Computed values

- tetragonal LaCoIn6 (No. 123): DFT (PBEsol) single-crystal elastic constant C33 99.95 GPa, single-crystal elastic constant C44 33.04 GPa, Poisson's ratio from the Hill-averaged bulk and shear moduli 0.298, v_L (polycrystal) 3.775 km/s, transverse elastic wave velocity in the polycrystal 2.024 km/s, Θ_D (elastic) 234.8 K
- monoclinic BaSc2Si3O10 (No. 11), at 600 K: r2SCAN meta-GGA median mean free path of heat-carrying phonons 15 nm, median group velocity of heat-carrying phonons 2.9 km/s, median lifetime of heat-carrying phonons 4.7 ps
- InAl3AsSb3 (Cm), +3% biaxial strain in the (001) plane: HSE06 hybrid DFT calculated minimum direct band gap 0.752 eV, energy relative to the unstrained structure 15.88 meV atom⁻¹, average in-plane stress (tensile positive) 2.853 GPa
- B-terminated TaB2 (0001) (aluminium diboride type)/Cu (111) interface: r2SCAN+rVV10 ideal work of separation 3.18 J m-2, work of adhesion W_ad (at most 2γ_metal) 3.18 J m-2, wetting angle 44 °, metal–substrate distance 1.84 Å